We ran DFT (r2SCAN) on orthorhombic IrAl3 (Cmcm) and found that its unit cell volume (Z = 4) is 238.7 Å³.
We ran PET-OMat-S (machine-learned potential) on orthorhombic CoNi5 (Cmmm) and found that its unit cell volume is 129.3 Å³ and its number of formula units Z is 2.
When wurtzite GaAs (P6_3mc) is calculated with CHGNet 0.3.0 (machine-learned potential), the unit cell volume (Z = 2) is 96.27 Å³.
We ran SevenNet-l3i5 (machine-learned potential) on Na2TaNbO6 (Fm-3m) and found that its unit cell volume is 510.5 Å³ and its number of formula units Z is 4.